DFT results

compound & symmetry & method & result \\
\hline
MgSb & Pbca & r²SCAN+rVV10 & root-mean-square displacement of Mg along one axis at 298 K 0.134 Å; root-mean-square displacement of Sb along one axis at 298 K 0.118 Å \\
Ga$_3$ScN$_4$(010) & Cm & r2SCAN & surface ionisation energy 5.08 eV \\